κ-Re$_4$Hf$_9$B / r²SCAN / electric field gradient V$_{zz}$ at B: -0.79 ×10²¹ V/m² / asymmetry parameter of the electric field gradient at B: 0.00 / B quadrupolar coupling constant C$_Q$ (absolute value): 0.777 MHz / max. NQR freq. (B): 0.389 MHz
francium plutonium iodide Fr$_2$PuI$_6$ (Fm$\bar{3}$m, no. 225) / r2SCAN+U / electric field gradient V$_{zz}$ at Fr: 1.21 ×10²¹ V/m² / asymmetry parameter of the electric field gradient at Fr: 0.00 / electric field gradient V$_{zz}$ at I: 16.2 ×10²¹ V/m² / asymmetry parameter of the electric field gradient at I: 0.11 / I quadrupolar coupling constant C$_Q$ (absolute value): 270 MHz / max. NQR freq. (I): 80.9 MHz
Fe2Sc2O7 (Fd-3m) / r2SCAN+U / electric field gradient V$_{zz}$ at Fe: 4.45 ×10²¹ V/m² / asymmetry parameter of the electric field gradient at Fe: 0.00 / electric field gradient V$_{zz}$ at Sc: -4.57 ×10²¹ V/m² / asymmetry parameter of the electric field gradient at Sc: 0.00 / Sc quadrupolar coupling constant C$_Q$ (absolute value): 24.3 MHz / max. NQR freq. (Sc): 5.21 MHz
copper chromium hafnium sulfide CuCrHfS$_4$ (Imma, no. 74) / r²SCAN / electric field gradient V$_{zz}$ at Cu: -2.15 ×10²¹ V/m² / asymmetry parameter of the electric field gradient at Cu: 0.77 / Cu quadrupolar coupling constant C$_Q$ (absolute value): 11.5 MHz / max. NQR freq. (Cu): 6.27 MHz / electric field gradient V$_{zz}$ at Cr: -1.16 ×10²¹ V/m² / asymmetry parameter of the electric field gradient at Cr: 0.71
lithium thallium magnesium fluoride LiTlMgF$_6$ (P4$_2$nm, no. 102) / r²SCAN / electric field gradient V$_{zz}$ at Li: -0.037 ×10²¹ V/m² / asymmetry parameter of the electric field gradient at Li: 0.28 / Li quadrupolar coupling constant C$_Q$ (absolute value): 0.035 MHz / max. NQR freq. (Li): 0.018 MHz / electric field gradient V$_{zz}$ at Tl: 11.1 ×10²¹ V/m² / asymmetry parameter of the electric field gradient at Tl: 0.57
BaNa$_2$GeTe$_4$ (I$\bar{4}$2m, no. 121) / r2SCAN+rVV10 / electric field gradient V$_{zz}$ at Na: -0.64 ×10²¹ V/m² / asymmetry parameter of the electric field gradient at Na: 0.31 / Na quadrupolar coupling constant C$_Q$ (absolute value): 1.62 MHz / max. NQR freq. (Na): 0.824 MHz / electric field gradient V$_{zz}$ at Ba: -5.51 ×10²¹ V/m² / asymmetry parameter of the electric field gradient at Ba: 0.00
Fr$_3$OAt (P6$_3$/mmc, no. 194) / r2SCAN+rVV10 / electric field gradient V$_{zz}$ at Fr: 17.5 ×10²¹ V/m² / asymmetry parameter of the electric field gradient at Fr: 0.26 / electric field gradient V$_{zz}$ at O: -1.30 ×10²¹ V/m² / asymmetry parameter of the electric field gradient at O: 0.00 / O quadrupolar coupling constant C$_Q$ (absolute value): 0.806 MHz / max. NQR freq. (O): 0.242 MHz
intermetallic YAg (Pnma, no. 62) / r²SCAN / electric field gradient V$_{zz}$ at Y: 4.64 ×10²¹ V/m² / asymmetry parameter of the electric field gradient at Y: 0.39 / electric field gradient V$_{zz}$ at Ag: -8.29 ×10²¹ V/m² / asymmetry parameter of the electric field gradient at Ag: 0.39
intermetallic SrCd$_2$ (Imma, no. 74) / r²SCAN / electric field gradient V$_{zz}$ at Sr: 1.47 ×10²¹ V/m² / asymmetry parameter of the electric field gradient at Sr: 0.20 / Sr quadrupolar coupling constant C$_Q$ (absolute value): 10.8 MHz / max. NQR freq. (Sr): 1.80 MHz / electric field gradient V$_{zz}$ at Cd: 5.50 ×10²¹ V/m² / asymmetry parameter of the electric field gradient at Cd: 0.65
intermetallic MgHfZr (P4/nmm, no. 129) / r²SCAN / electric field gradient V$_{zz}$ at Mg: -0.17 ×10²¹ V/m² / asymmetry parameter of the electric field gradient at Mg: 0.00 / Mg quadrupolar coupling constant C$_Q$ (absolute value): 0.802 MHz / max. NQR freq. (Mg): 0.241 MHz / electric field gradient V$_{zz}$ at Hf: 0.58 ×10²¹ V/m² / asymmetry parameter of the electric field gradient at Hf: 0.00
strontium manganese molybdenum oxide Sr$_2$MnMoO$_6$ (I4/m, no. 87) / r2SCAN+U / electric field gradient V$_{zz}$ at Sr: -5.89 ×10²¹ V/m² / asymmetry parameter of the electric field gradient at Sr: 0.01 / Sr quadrupolar coupling constant C$_Q$ (absolute value): 43.5 MHz / max. NQR freq. (Sr): 7.25 MHz / electric field gradient V$_{zz}$ at Mn: -1.67 ×10²¹ V/m² / asymmetry parameter of the electric field gradient at Mn: 0.95
La2Fe2Al (P4/mbm) / r²SCAN / electric field gradient V$_{zz}$ at La: 10.7 ×10²¹ V/m² / asymmetry parameter of the electric field gradient at La: 0.76 / La quadrupolar coupling constant C$_Q$ (absolute value): 53.1 MHz / max. NQR freq. (La): 10.7 MHz / electric field gradient V$_{zz}$ at Fe: 2.26 ×10²¹ V/m² / asymmetry parameter of the electric field gradient at Fe: 0.69
intermetallic Y$_2$TiIr$_3$ (P6$_3$/mmc, no. 194) / r²SCAN / electric field gradient V$_{zz}$ at Y: 4.70 ×10²¹ V/m² / asymmetry parameter of the electric field gradient at Y: 0.00 / electric field gradient V$_{zz}$ at Ti: -5.75 ×10²¹ V/m² / asymmetry parameter of the electric field gradient at Ti: 0.00 / Ti quadrupolar coupling constant C$_Q$ (absolute value): 34.3 MHz / max. NQR freq. (Ti): 7.36 MHz
intermetallic V$_4$NiRu$_5$ (P4/mmm, no. 123) / r²SCAN / electric field gradient V$_{zz}$ at Ni: 4.79 ×10²¹ V/m² / asymmetry parameter of the electric field gradient at Ni: 0.00 / Ni quadrupolar coupling constant C$_Q$ (absolute value): 18.8 MHz / max. NQR freq. (Ni): 9.38 MHz
intermetallic Ta$_3$V$_3$Sn$_2$ (R32, no. 155) / r²SCAN / electric field gradient V$_{zz}$ at Ta: -4.64 ×10²¹ V/m² / asymmetry parameter of the electric field gradient at Ta: 0.34 / Ta quadrupolar coupling constant C$_Q$ (absolute value): 356 MHz / max. NQR freq. (Ta): 75.3 MHz / electric field gradient V$_{zz}$ at V: -3.03 ×10²¹ V/m² / asymmetry parameter of the electric field gradient at V: 0.29
Ni2CrSe4 (Imma) / r²SCAN / electric field gradient V$_{zz}$ at Cr: 0.92 ×10²¹ V/m² / asymmetry parameter of the electric field gradient at Cr: 0.75 / Cr quadrupolar coupling constant C$_Q$ (absolute value): 3.33 MHz / max. NQR freq. (Cr): 1.82 MHz
intermetallic Y$_{10}$RuIn$_3$ (P6$_3$/mmc, no. 194) / r²SCAN / electric field gradient V$_{zz}$ at Ru: 12.6 ×10²¹ V/m² / asymmetry parameter of the electric field gradient at Ru: 0.00 / Ru quadrupolar coupling constant C$_Q$ (absolute value): 140 MHz / max. NQR freq. (Ru): 42.1 MHz / electric field gradient V$_{zz}$ at In: -7.47 ×10²¹ V/m² / asymmetry parameter of the electric field gradient at In: 0.95
LiSnCl3 (R3c) / r2SCAN+rVV10 / electric field gradient V$_{zz}$ at Li: 0.035 ×10²¹ V/m² / asymmetry parameter of the electric field gradient at Li: 0.00 / Li quadrupolar coupling constant C$_Q$ (absolute value): 0.034 MHz / max. NQR freq. (Li): 0.017 MHz / electric field gradient V$_{zz}$ at Sn: -12.5 ×10²¹ V/m² / asymmetry parameter of the electric field gradient at Sn: 0.00
barium silver rhodium fluoride BaAgRhF$_6$ (P312, no. 149) / r²SCAN / electric field gradient V$_{zz}$ at Rh: -0.86 ×10²¹ V/m² / asymmetry parameter of the electric field gradient at Rh: 0.00 / electric field gradient V$_{zz}$ at F: 13.2 ×10²¹ V/m² / asymmetry parameter of the electric field gradient at F: 0.32
Tl2SrF8 (C2/m) / r²SCAN / electric field gradient V$_{zz}$ at Tl: 7.49 ×10²¹ V/m² / asymmetry parameter of the electric field gradient at Tl: 0.11 / electric field gradient V$_{zz}$ at Sr: 4.21 ×10²¹ V/m² / asymmetry parameter of the electric field gradient at Sr: 0.33 / Sr quadrupolar coupling constant C$_Q$ (absolute value): 31.0 MHz / max. NQR freq. (Sr): 5.13 MHz
CaGeO2(OH)2 (Cc) / r²SCAN / electric field gradient V$_{zz}$ at Ca: 1.23 ×10²¹ V/m² / asymmetry parameter of the electric field gradient at Ca: 0.79 / Ca quadrupolar coupling constant C$_Q$ (absolute value): 1.21 MHz / max. NQR freq. (Ca): 0.242 MHz / electric field gradient V$_{zz}$ at Ge: -8.22 ×10²¹ V/m² / asymmetry parameter of the electric field gradient at Ge: 0.72
intermetallic Pd$_6$Cu$_3$In (P2$_1$/m, no. 11) / r²SCAN / electric field gradient V$_{zz}$ at In: 0.99 ×10²¹ V/m² / asymmetry parameter of the electric field gradient at In: 0.15 / In quadrupolar coupling constant C$_Q$ (absolute value): 18.4 MHz / max. NQR freq. (In): 3.07 MHz
yttrium titanium phosphide YTiP (Pnma, no. 62) / r²SCAN / electric field gradient V$_{zz}$ at Y: -1.65 ×10²¹ V/m² / asymmetry parameter of the electric field gradient at Y: 0.18 / electric field gradient V$_{zz}$ at Ti: -1.31 ×10²¹ V/m² / asymmetry parameter of the electric field gradient at Ti: 0.52 / Ti quadrupolar coupling constant C$_Q$ (absolute value): 7.85 MHz / max. NQR freq. (Ti): 1.64 MHz
niobium iridium boride Nb$_2$IrB$_2$ (Immm, no. 71) / r²SCAN / electric field gradient V$_{zz}$ at Nb: -2.63 ×10²¹ V/m² / asymmetry parameter of the electric field gradient at Nb: 0.16 / Nb quadrupolar coupling constant C$_Q$ (absolute value): 20.3 MHz / max. NQR freq. (Nb): 3.38 MHz / electric field gradient V$_{zz}$ at B: -0.31 ×10²¹ V/m²